Computed values

Within BEEF-vdW, AuCuIn2Si4 (space group P3m1) is found to have a cell volume of 160.4 Å³ and a number of atoms in the cell of 8. Within DFT-LDA, Cs2H2S (space group I4/mmm) is found to have a cell volume (Z = 2) of 240.7 Å³. Sn3GeO4 (space group Cm) was studied in rev-vdW-DF2, where its cell volume V equals 274.7 Å³, its number of atoms in the cell equals 16 and its volume per atom equals 17.17 Å³. Hf2TaBa3O9 (space group P4/mmm) was studied in GGA-PBE, where its unit cell volume equals 218.7 Å³, its number of atoms in the cell equals 15 and its volume per atom equals 14.58 Å³. SnSiO4 (space group C2221) was studied in r2SCAN meta-GGA, where its volume of the unit cell equals 386.3 Å³, its number of atoms in the cell equals 24 and its volume per atom equals 16.10 Å³. HfZn3 (space group P63/mmc) was studied in r2SCAN meta-GGA, where its volume of the unit cell (Z = 2) equals 125.1 Å³. Within GFN1-xTB (tight binding), AlGa5In2N8 (space group Cm) is found to have a unit cell volume of 440.9 Å³, a number of formula units Z of 2 and a volume per atom of 13.78 Å³. SrCa2Au (space group P4mm) was studied in DFT-LDA, where its volume of the conventional unit cell (Z = 1) equals 127.4 Å³ and its volume per atom equals 31.85 Å³. Mo3Nb2Ta (space group Cmmm) was studied in MACE-MPA-0 (machine-learned potential), where its cell volume (Z = 2) equals 203.2 Å³. Within r²SCAN0, Cu2BaGeS4 (space group P3121) is found to have a cell volume V (24 atoms) of 520.8 Å³. PtMo2W (space group P4/mmm) was studied in PET-OMat-S (machine-learned potential), where its conventional cell volume (Z = 1) equals 62.70 Å³ and its volume per atom equals 15.68 Å³. Within r²SCAN+rVV10, C7H14Cl2N4O2Zn (space group P-1) is found to have a volume of the conventional unit cell of 600.6 Å³ and a number of atoms in the cell of 60. CoFe2Mn (space group P-6m2) was studied in PET-OMat-S (machine-learned potential), where its unit cell volume (4 atoms) equals 41.01 Å³. Y3Tl (space group Pm-3m) was studied in HSE06 hybrid DFT, where its unit cell volume equals 116.2 Å³, its number of atoms in the cell equals 4 and its volume per atom equals 29.06 Å³. Within HSE06 hybrid DFT, Au3Rb2CsSbAs (space group R3m) is found to have a cell volume V (hexagonal axes, Z = 3) of 812.0 Å³. cadmium oxide (space group Fm-3m) was studied in r2SCAN meta-GGA, where its volume of the conventional unit cell equals 105.5 Å³ and its number of formula units Z equals 4.